Calculations on Ga5Cu2Sr (Immm) with r2SCAN meta-GGA yield a density of states at the Fermi level of 0.27 per eV per atom.

Calculations on B6N6H10 (C2/c) with r²SCAN+rVV10 yield an n-type DOS effective mass of 3.6 mₑ, a N_C (300 K) of 1.7e+20 cm⁻³, a CB1–CB2 separation of 0.11 eV, a hole effective mass of 4.9 mₑ, a hole density-of-states effective mass of 6.3 mₑ and a N_V (300 K) of 4e+20 cm⁻³.

Calculations on InGaO3 (R-3) with HSE06 hybrid DFT yield a calculated E_g of 3.42 eV. Experiment gives InGaO3 (β-Ga2O3 type, C2/m) a band gap of 3.3 eV (approximate).

With r2SCAN meta-GGA, we obtain for ZrSrSi2O7 (P21/c) an elastic stiffness C46 of -11.1 GPa.

Calculations on BaCaMgSbAs (Cmc21) (at 300 K) with r²SCAN+rVV10 yield a lattice thermal conductivity along the a axis within a single 100 nm grain of 1.8 W/m·K, a single-grain lattice thermal conductivity κ_l (b axis, 100 nm grain) of 1.0 W/m·K and an intragranular κ_lat along the c axis (grain size 100 nm) of 1.7 W/m·K.

Calculations on Sn2Ni2La (P21/m) with r2SCAN meta-GGA yield a La 5d orbital occupancy per atom of 2.2, a centroid of the occupied La 5d PDOS (E_F = 0) of -2.44 eV, a La 4f orbital occupancy per atom of 0.2, a centroid of the occupied La 4f PDOS (E_F = 0) of -1.61 eV, a Ni 3d orbital occupancy per atom of 8.9 and a centroid of the occupied Ni 3d PDOS (E_F = 0) of -1.75 eV.

Calculations on Y14ScZr (P4/mmm) with r2SCAN meta-GGA yield a cell volume per atom of 32.2 Å³ per atom.

With r2SCAN meta-GGA, we obtain for AlZn2LaGe (P4/nmm) a La 5d projected DOS at the Fermi level (states/eV per La atom) of 0.42, a La 4f projected DOS at the Fermi level (states/eV per La atom) of 0.099, a Zn 3d projected DOS at the Fermi level (states/eV per Zn atom) of 0.007, an Al 3p projected DOS at the Fermi level (states/eV per Al atom) of 0.16, a Ge 4s projected DOS at the Fermi level (states/eV per Ge atom) of 0.019 and a Ge 4p projected DOS at the Fermi level (states/eV per Ge atom) of 0.098.